Computed values

1. YCuOS in Pmmn: r²SCAN magnitude of the S quadrupole coupling constant 1.93 MHz, highest zero-field quadrupole resonance frequency of the S nuclei 0.991 MHz
2. BaAu2P4 in Fddd: r²SCAN energy separation ΔE to the next valence band 0.86 eV